Computed values

Cu2Cr3GeS8 [R-3m], at 600 K
functional: r2SCAN
cubic forces at classical thermal displacements percent of harmonic: 25
four phonon percent of heat carrying phonons scattering: 11
tunnelling percent of conductivity: 5

Gd8RhTa7O30(O2) [C2]
functional: HSE06
calculated band gap: 3.60 eV

Mg2SnS4 [Pnma], Sb on Sn's site
functional: r2SCAN with HSE06 band edges
transition level above valence band (+1/0): 1.92 eV
transition level below conduction band (+1/0): 1.32 eV
transition level above valence band (0/-1): 2.25 eV
transition level below conduction band (0/-1): 0.99 eV

orthorhombic Au5Bi [Cmmm]
functional: r2SCAN
states at the Fermi level per eV per atom of its element (Au 5d): 0.088
states at the Fermi level per eV per atom of its element (Bi 6s): 0.030
states at the Fermi level per eV per atom of its element (Bi 6p): 0.51

rhombohedral Sr2CuO2Br [R-3m], copper-site vacancy, at the allowed chemical potentials that minimize its formation energy
functional: r2SCAN with HSE06 band edges
formation energy with Fermi level in mid gap: 1.51 eV

Cs2Na2TiTe4 [C222]
functional: r2SCAN+rVV10
electrons per atom (filled shells, Te 5p): 4.9
band centre from the valence band top (filled shells, Te 5p): -1.48 eV

trigonal AgAsTeO6 [P-31c], fluorine-on-oxygen substitution, Δμ from equilibrium with the host's decomposition products
functional: r2SCAN with HSE06 band edges
remark: further charges may be stable
formation energy with Fermi level at valence band top (charge +1): -0.01 eV
formation energy with Fermi level at valence band top (charge -1): 3.26 eV

tetragonal Hf4Fe4Ge7 [I4/mmm]
functional: r2SCAN
states at the Fermi level: 0.43 per eV per atom

K2Mn3(HPO3)4 [R-3m], at 300 K
functional: r2SCAN+U
lattice thermal conductivity (a): 2.9 W/(m K)
lattice thermal conductivity (b): 2.9 W/(m K)
lattice thermal conductivity (c): 2.1 W/(m K)

trigonal CdHfCl6 [P-31c]
functional: r2SCAN+rVV10
field gradient Vzz (Cd): 1.48 ×10²¹ V/m²
field gradient's asymmetry (Cd): 0.00
field gradient Vzz (Hf): -0.44 ×10²¹ V/m²
field gradient's asymmetry (Hf): 0.00
quadrupole coupling size (Hf): 35.9 MHz
highest NQR line (Hf): 7.69 MHz

rhombohedral KTbS2 [R-3m], temp. 600 K
functional: r2SCAN+rVV10
lattice thermal conductivity: 2.4 W/(m K)
isotopically pure lattice thermal conductivity: 2.4 W/(m K)
lattice thermal conductivity in 100 nm grains: 1.9 W/(m K)
lattice thermal diffusivity: 1.5 mm²/s
isochoric heat capacity: 1.59 MJ/(m³ K)
heat capacity weighted anharmonic linewidth percent of frequency: 3.4

monoclinic BaBiO2(NO3) [Cm]
functional: r2SCAN
remark: without LO-TO splitting
highest zone-center phonon: 1419 cm-1

tetragonal Ag2MgGeO4 [I-4], silver-site vacancy, Wyckoff position 2c at (0, 0.5, 0.25)
functional: DD-RSH-CAM
remark: further charges may be stable
transition level above valence band (0/-1): 1.19 eV
transition level below conduction band (0/-1): 2.21 eV

tetragonal BaAuGa2Sn [I4mm]
functional: r2SCAN
remark: metallic, and in good metals electrons carry most of the heat
bulk over shear modulus: 2.50
longitudinal sound speed: 3.33 km/s
transverse sound speed: 1.70 km/s
mean sound speed: 1.91 km/s
Debye temperature: 195 K
minimum lattice thermal conductivity: 0.44 W/(m K)

TbMn4Al8 [I4/mmm]
functional: r2SCAN
remark: With all its spins parallel, the crystal lies 21 meV per spin above this order in r2SCAN, which is far less than in the model. So its spins don't follow the model, and none of these values can be relied on
mean field temperature without 4f moments: 1030 K
Curie Weiss temperature without 4f moments: -851 K
magnon bandwidth: 320 meV
fastest magnon speed: 110 km/s

monoclinic KFeCr2O8 [C2/m]
functional: r2SCAN+U
energy above hull: 0.0 meV/atom
density: 2.99 g/cm³

monoclinic CuBeGaSe3 [Cm]
functional: r2SCAN
rms displacement along one axis (Se, 0 K): 4.1 pm
rms displacement along one axis (Se, 300 K): 8.7 pm

rhombohedral KCu4As2 [R-3m]
functional: r2SCAN
quadrupole coupling size (As): 39.7 MHz
highest NQR line (As): 19.9 MHz

CF/MoSi2N4 heterobilayer
functional: r2SCAN+rVV10
binding energy: 18.2 meV/Å²
spacing: 2.92 Å
interface dipole: -0.0416 eV

monoclinic AgCuGa2Te2Se2 [C2], fluorine-on-tellurium substitution, at the allowed chemical potentials that minimize its formation energy
functional: r2SCAN+rVV10 with HSE06 band edges
formation energy with Fermi level in mid gap: 1.64 eV

monoclinic Ag2Cr2SiS6 [C2/m]
functional: r2SCAN
mean spins with what they induce (Cr): 2.92 μB

cubic LaCuZn2 [F-43m]
functional: r2SCAN
electrons per atom (filled shells, La 5d): 3.4
band centre from the Fermi level (filled shells, La 5d): -1.96 eV
electrons per atom (filled shells, La 4f): 0.2
band centre from the Fermi level (filled shells, La 4f): -1.56 eV
electrons per atom (filled shells, Cu 3d): 9.7
band centre from the Fermi level (filled shells, Cu 3d): -2.73 eV

cubic NbRuRhZn [F-43m]
functional: r2SCAN
mean Bader basin volume (Nb): 12.4 Å³
mean Bader basin volume (Ru): 17.2 Å³
mean Bader basin volume (Rh): 17.2 Å³
mean Bader basin volume (Zn): 11.2 Å³

Li2CoZnH6 [P-3m1]
functional: r2SCAN
formation energy: -0.20 eV/atom